Computed values

According to PBEsol, Sr2Au3Al6 (space group P-62m) has a volume of the unit cell (11 atoms) of 230.8 Å³.
According to r2SCAN, monoclinic Cr2OSe (space group P21/m, No. 11) has a unit cell volume of 122.7 Å³ and a number of atoms in the cell of 8.
According to r2SCAN, tetragonal ordered Sr0.5Ca0.5Sn3 (space group P4/mmm, No. 123) has a unit cell volume of 220.3 Å³ and a number of atoms in the cell of 8.
According to rVV10, tetragonal CuPt5Zn2 (space group I4/mmm, No. 139) has a volume of the conventional unit cell of 244.8 Å³ and a number of atoms in the cell of 16.
According to PBEsol, Ta2Cu3 (space group I4/mmm) has a unit cell volume (10 atoms) of 139.3 Å³ and a volume per atom of 13.93 Å³.
At the LDA level, trigonal CSi2 (space group P-3m1, No. 164) shows a unit cell volume of 88.00 Å³ and a number of atoms in the cell of 6.
At the r2SCAN+D3(BJ)-ATM level, monoclinic ordered Sr0.5Ba0.5O2 (space group C2/m, No. 12) shows a cell volume V of 181.2 Å³ and a number of atoms in the cell of 12.
According to PET-OMAD-S (machine-learned potential), rhombohedral PbSi6C7 (space group R3m, No. 160) has a unit-cell volume (hexagonal axes) of 475.9 Å³ and a number of atoms in the cell of 42.